compound  symmetry  system  method  result
CrCo₂Ga/germanium (001) Schottky junction  -  -  r2SCAN meta-GGA  interface energy 1.28 J m-2
ZnInPS  R3m, #160  n-type carriers  r²SCAN + SOC  Seebeck coefficient (1e+18 cm⁻³ doping, 300 K) -256 μV K⁻¹; Seebeck coefficient (1e+19 cm⁻³ doping, 300 K) -97 μV K⁻¹; Seebeck coefficient (1e+20 cm⁻³ doping, 300 K) -27 μV K⁻¹